cubic PbCu$_3$Nb$_{12}$ [Fm$\bar{3}$] was studied in optPBE-vdW (remark: doubtful: it includes the strain energy of another functional's geometry), where its ΔH$_{mix}$ relative to Nb$_3$Cu (Pm$\bar{3}$n) and Nb$_3$Pb (Pm$\bar{3}$n) equals 27.59 meV/atom.